PBE0 run on Ga4SnS7 (space group Pc, no. 7) finished: formation energy = -0.8 eV per atom
r2SCAN+rVV10 run on SrRuSb2 (space group P4/nmm, no. 129) finished: N(E_F) with SOC = 0.43 per eV per atom